compound & method & E$_{t}$ − E$_{v}$ [eV] & log10 of the Shockley–Read–Hall lifetime [s] \\
\hline
10-nm-thick C-doped Ga$_{21}$In$_{15}$N$_{36}$ & VASP (PBE+U) & 0.6839 & -4.37 \\